Calculated properties

cubic TiW(111) [bcc (111)]/cubic lithium antimonide (111)
functional: r2SCAN+rVV10
remark: this method failed a lab check: work of separation
work of separation W$_{sep}$: 2.23 J/m²

TlSr$_2$RuO$_6$ (C2/m, #12)
functional: r2SCAN shifted to the HSE06 gap
theoretical absorption threshold measured from the band-gap energy: 0.56 eV
direct optical absorption onset E$_{onset}$ at 10 μm⁻¹: 2.72 eV
direct absorption coefficient at 589 nm: 0.18 per μm
limiting efficiency of a 0.5-micrometre-thick solar cell based on the direct absorption spectrum: 13.2 %

PdAu$_6$In$_2$ (C2/m, #12)
functional: r2SCAN
shear modulus G: 22.0 GPa
elastic modulus: 62.7 GPa
Poisson ratio (ν): 0.42
theoretical density: 15.6 g/cm^3
bulk modulus: 133 GPa
universal anisotropy index (5G_V/G$_R$ + K$_V$/K$_R$ − 6): 1.7

ordered Mg$_{0.25}$Hg$_{0.75}$S (P$\bar{4}$3m, #215), n-type carriers
functional: r2SCAN with spin–orbit coupling
remark: The undoped crystal's own electrons and holes change the coefficient by 10 μV/K or more up to 10¹⁸ per cm³ at 900 K, and the second set's often at heavier doping and lower temperature too. Those values hang on the gap, and on giving electrons and holes the same relaxation time. r2SCAN usually makes a gap too narrow. HSE06 gives these bands a gap of 1.36 eV
peak τ-scaled power factor σS²/τ at 300 K: 1.3 ×10¹⁰ W/(m K² s)
peak τ-scaled power factor σS²/τ at 600 K: 3.5 ×10¹⁰ W/(m K² s)
peak τ-scaled power factor σS²/τ at 900 K: 6.5 ×10¹⁰ W/(m K² s)

a-Zr$_2$Al$_2$O$_7$, Mg replacing Al (Mg$_{\mathrm{Al}}$)
functional: HSE06
remark: this method failed its lab check; a learned potential made the glass
SD of the (0/-1) level above E$_V$ over sites: 0.11 eV

CdV$_2$O$_6$ (C2/m, #12)
functional: r2SCAN
avg. on-site spring constant k of Cd: 130 N/m
avg. on-site spring constant k of V: 676 N/m
avg. on-site spring constant k of O: 253 N/m

(NH$_4$)$_2$S$_5$ (P2$_1$/c, #14)
functional: r2SCAN+rVV10
convex hull distance ΔE$_{hull}$: 0.0 meV atom⁻¹
cohesive energy of the solid: 3.21 eV per atom
theoretical density: 1.70 g/cm^3

SrRuO$_3$ (P2$_1$/m, #11), (100) slab, terminated by O over Sr
functional: r2SCAN
perpendicular relaxation of the outermost oxygen atoms away from the slab's central plane: -0.04 Å

Pm-3m HfRu(110) on P63mc Al4SiC4(10-10)
functional: r2SCAN+rVV10 with HSE06 band edges
remark: this method failed a lab check: a barrier's change between two metals on one substrate
Φ$_{Bn}$: 0.923 eV
Φ$_{Bp}$: 1.01 eV

RbTl2GaF6 (P21/c)
functional: r2SCAN
convex hull distance ΔE$_{hull}$: 8 meV atom⁻¹
cohesive energy of the solid: 3.89 eV per atom
theoretical density: 6.17 g/cm^3
formation energy with SOC: -2.547 eV per atom

TiNbAlC (P$\bar{6}$m2, #187)
functional: r2SCAN
reflectance at 450 nm: 47 %
reflectance at 550 nm: 42 %
reflectance at 633 nm: 46 %
reflectance at 650 nm: 47 %

ScMn$_2$Pt$_9$ (P4/mmm, #123)
functional: r2SCAN
volume dependence of the magnetic moment, ∂ln m/∂ln V: 0.48
bulk modulus: 223 GPa

4H-SiC (P63mc), Ga on Si's site next to a vacancy of Si
functional: HSE06
remark: Ga_Si–v_Si(-1) can rearrange into a lower defect; Ga_Si–v_Si can rearrange into a lower defect
(−2/−1) CTL above the VBM: 1.71 eV
(−2/−1) CTL below the CBM: 1.43 eV

Ni$_6$SiS$_2$ (I4mm, #107)
functional: r2SCAN
net magnetization: 0.0 μB per atom

Zn2TeSe (I-42d), Se on Zn's site, in the growth that favours it most
functional: r2SCAN+rVV10 with HSE06 band edges
E$_f$(q = +2, E$_F$ = E$_{VBM}$): 1.98 eV
E$_f$(q = +1, E$_F$ = E$_{VBM}$): 2.08 eV
E$_f$(q = 0, E$_F$ = E$_{VBM}$): 2.38 eV
E$_f$(q = -1, E$_F$ = E$_{VBM}$): 3.85 eV
E$_f$(q = -2, E$_F$ = E$_{VBM}$): 5.36 eV

NaAlSiSe4 (I-4), on the lattice of NaAlSiS4
functional: HSE06+BSE
binding energy of the first direct exciton: 0.404 eV
lowest optically allowed excitonic transition energy: 3.776 eV
refractive index at 589 nm including excitonic effects: 2.632

MnPd$_6$In$_5$ (Cmmm, #65)
functional: r2SCAN with spin–orbit coupling
magneto-crystalline anisotropy energy density K$_{MCA}$: 0.051 MJ/m³
MCA energy: 0.065 meV per magnetic atom
anisotropy field B$_a$: 0.50 T
magnetic hardness parameter: 0.99
BH_max limit: 13 kJ/m³
μ₀M_spin: 0.26 T

Ca$_3$Ag$_2$Zn$_2$Sb$_4$ (P$\bar{3}$m1, #164)
functional: r2SCAN+rVV10
formation energy per atom: -0.7 eV per atom

C14 Laves phase TaFe$_2$
functional: r2SCAN
interband part of Im ε(ω) at a photon energy of 3 eV: 17
interband part of Im ε(ω) at a photon energy of 5 eV: 11

AgCl6IrK2 (P-3m1, no. 164), +0.5% [1-100] uniaxial strain
functional: HSE06
a: 7.000 Å
lattice constant c: 6.873 Å
theoretical density: 3.378 g/cm^3
avg. NN distance r$_{NN}$: 2.575 Å
minimum first-shell distance around Cl: 2.354 Å
d$_{max}$ from Cl to its first coordination shell: 2.354 Å

CaSn(BO$_3$)$_2$ (R$\bar{3}$, #148)
functional: r2SCAN
hole effective mass in the ab plane: 2.5 m_0
c-axis hole effective mass: 9.3 m_0

InNi4Dy (F-43m, #216)
functional: r2SCAN
atomic volume: 14 Å³/atom

NaIrS$_2$ (P3m1, #156)
functional: r2SCAN
theoretical electronic band gap: 1.3 eV

Ti3VO8 (C222)
functional: r2SCAN+U
shear modulus G: 52 GPa

Sc2MoO6 (P42/mnm)
functional: r2SCAN
electron polaron level depth (E$_{CBM}$ − ε$_{pol}$): 1.28 eV
energy gain on self-trapping of an excess electron: 0.52 eV

Nb$_2$MoO$_8$ (Cmm2, #35), at 7.5 GPa
functional: MS-PBEl
atomic volume: 14 Å³/atom

NbMoSe4 (C2/m), sheet, 1 layer
functional: rVV10
energy of cleavage: 0.5 J/m²

Fe2(HPO3)3 (P63/m), at 300 K
functional: r2SCAN+U
frequency at which the normalised accumulated lattice thermal conductivity for 100 nm crystallites reaches 50%: 55 cm-1
frequency at which the normalised accumulated lattice thermal conductivity for 100 nm crystallites reaches 90%: 162 cm-1

Fr$_2$SnCl$_6$ (Fm$\bar{3}$m, #225)
functional: HSE06
theoretical electronic band gap: 4.0 eV

Cd2InSbO6 (R3)
functional: sX-LDA
theoretical direct band gap: 2.256 eV

pyrochlore Y$_2$V$_2$O$_7$, (211) slab, terminated by a half layer of YV over 2 O
functional: r2SCAN
specific surface energy: 1.2 J/m²

ilmenite-type MgGeO$_3$ (R$\bar{3}$, #148), n-type carriers
functional: r2SCAN with spin–orbit coupling
thermopower at 300 K for a doping level of 1e+18 cm⁻³: -362 μV K⁻¹
thermopower at 300 K for a doping level of 1e+19 cm⁻³: -176 μV K⁻¹
thermopower at 300 K for a doping level of 1e+20 cm⁻³: -51 μV K⁻¹